Calculated properties

BrCl [Cmcm] was studied in r²SCAN+SOC, where its σaa/τ at zero doping and T = 900 K equals 2.5e-05 ×10¹⁸ per Ω m s, its undoped electrical conductivity over relaxation time along the b axis at 900 K equals 5.4e-05 ×10¹⁸ per Ω m s and its relaxation-time-normalized electrical conductivity of the undoped crystal parallel to the c axis at 900 K equals 0.00017 ×10¹⁸ per Ω m s.
monoclinic BaP3 [P21/c] was studied in r²SCAN+SOC, where its relaxation-time-normalized electrical conductivity of the undoped crystal at 900 K equals 0.00086 ×10¹⁸ per Ω m s.
Within r²SCAN+SOC, orthorhombic Sc4O4Se3 [Amm2] (remark: The undoped crystal's own electrons and holes change the coefficient by 10 μV/K or more up to 10¹⁸ per cm³ at 900 K, and the second set's often at heavier doping and lower temperature too. Those values hang on the gap, and on giving electrons and holes the same relaxation time. r2SCAN usually makes a gap too narrow. HSE06 gives these bands a gap of 1.39 eV) is found to have a relaxation-time-normalized electrical conductivity of the undoped crystal at 600 K of 0.0029 ×10¹⁸ per Ω m s and a relaxation-time-normalized electrical conductivity of the undoped crystal at 900 K of 0.10 ×10¹⁸ per Ω m s.
Within HSE06+SOC, rhombohedral CaGa2As2 [R-3m] is found to have a σaa/τ at zero doping and T = 300 K of 0.00052 ×10¹⁸ per Ω m s, a σaa/τ at zero doping and T = 600 K of 0.060 ×10¹⁸ per Ω m s, a σaa/τ at zero doping and T = 900 K of 0.41 ×10¹⁸ per Ω m s, a relaxation-time-normalized electrical conductivity of the undoped crystal parallel to the c axis at room temperature of 0.0017 ×10¹⁸ per Ω m s, a relaxation-time-normalized electrical conductivity of the undoped crystal parallel to the c axis at 600 K of 0.17 ×10¹⁸ per Ω m s and a relaxation-time-normalized electrical conductivity of the undoped crystal parallel to the c axis at 900 K of 1.0 ×10¹⁸ per Ω m s.